Calculated properties

Q: What does r2SCAN give for the (10-11) surface of AlB2-type YB2 in P6/mmm (ending in B over Y)?
A: The electron work function is 3.20 eV.

Q: What does r²SCAN+rVV10 give for a (100)-oriented surface of In5CdO8 in F-43m, No. 216?
A: The electron work function is 4.04 eV.